First-principles data

When a 2D form of 1T-tantalum disulphide (3 layers) is calculated with PBE+D3(BJ), the energy of cleavage is 0.62 J m⁻². When a 2D form of SnSSe (Cm) (1 layer) is calculated with PBE+D3(BJ), the energy of cleavage is 0.34 J m⁻². We ran PBE+D3(BJ) on a sheet of Hf2ZrSe6 (C2/m) (1 layer) and found that its energy of cleavage is 0.43 J m⁻². When a 2D form of SnSb<sub>2</sub>Se<sub>2</sub>Te<sub>2</sub> (R3m) (2 layers) is calculated with PET-OMat-S+D3(BJ) (machine-learned potential), the energy of cleavage is 0.47 J m⁻². When a 2D form of BiSbSeTe<sub>2</sub> (C2/m) (2 layers) is calculated with PBE+D3(BJ), the energy of cleavage is 0.43 J m⁻². When a 2D form of BiSb<sub>5</sub>Te<sub>9</sub> (Cm) (1 layer) is calculated with PBE+D3(BJ), the energy of cleavage is 0.45 J m⁻². We ran r2SCAN+D3(BJ) on a 2D form of Bi<sub>5</sub>SbTe<sub>9</sub> (Cm) (2 layers) and found that its energy of cleavage is 0.31 J m⁻². We ran rev-vdW-DF2 on a sheet of GeSb2Se2Te2 (R3m) (1 layer) and found that its energy of cleavage is 0.34 J m⁻². When a 2D form of WMoSe<sub>4</sub> (tungsten molybdenum selenide) (C2/m) (1 layer) is calculated with PBE+D3(BJ), the energy of cleavage is 0.57 J m⁻². When a 2D form of 2H-stannic sulfide (2 layers) is calculated with PBE+D3(BJ), the energy of cleavage is 0.33 J m⁻². We ran DFT (LDA) on a 2D form of tetragonal tin(II) oxide (5 layers) and found that its energy of cleavage is 0.58 J m⁻². We ran PBE+D3(BJ) on a 2D form of BiSbTe<sub>3</sub> (R3m) (2 layers) and found that its energy of cleavage is 0.47 J m⁻².